DFT results

Within r2SCAN+SOC, p-type transport in Ba2MoO3F4 in No. 9 (remark: The holes are so heavy that they may hop rather than move in bands, which the calculation assumes) is found to have a thermoelectric power at 300 K and a carrier density of 1e+18 cm⁻³ of 775 μV K⁻¹, a thermoelectric power at 300 K and a carrier density of 1e+19 cm⁻³ of 576 μV K⁻¹, a thermoelectric power at 300 K and a carrier density of 1e+20 cm⁻³ of 378 μV K⁻¹ and a thermoelectric power at 300 K and a carrier density of 1e+21 cm⁻³ of 179 μV K⁻¹.
Within HSE06+SOC, p-type transport in Ag2HgSiTeS3 in No. 8 is found to have a thermoelectric power at 300 K and a carrier density of 1e+18 cm⁻³ of 551 μV K⁻¹, a thermoelectric power at 300 K and a carrier density of 1e+19 cm⁻³ of 355 μV K⁻¹, a thermoelectric power at 300 K and a carrier density of 1e+20 cm⁻³ of 172 μV K⁻¹ and a thermoelectric power at 300 K and a carrier density of 1e+21 cm⁻³ of 50 μV K⁻¹.
P-type transport in Sr3Ga3Ge2SbO14 in No. 150 was studied in r2SCAN+SOC (remark: The holes are so heavy that they may hop rather than move in bands, which the calculation assumes), where its thermoelectric power at 300 K and a carrier density of 1e+18 cm⁻³ equals 776 μV K⁻¹, its thermoelectric power at 300 K and a carrier density of 1e+19 cm⁻³ equals 578 μV K⁻¹, its thermoelectric power at 300 K and a carrier density of 1e+20 cm⁻³ equals 380 μV K⁻¹ and its thermoelectric power at 300 K and a carrier density of 1e+21 cm⁻³ equals 182 μV K⁻¹.
Within HSE06+SOC, p-type transport in Ag2Zn3F8 in No. 12 (remark: The holes are so heavy that they may hop rather than move in bands, which the calculation assumes) is found to have a thermoelectric power at 300 K and a carrier density of 1e+18 cm⁻³ of 778 μV K⁻¹, a thermoelectric power at 300 K and a carrier density of 1e+19 cm⁻³ of 580 μV K⁻¹, a thermoelectric power at 300 K and a carrier density of 1e+20 cm⁻³ of 382 μV K⁻¹ and a thermoelectric power at 300 K and a carrier density of 1e+21 cm⁻³ of 183 μV K⁻¹.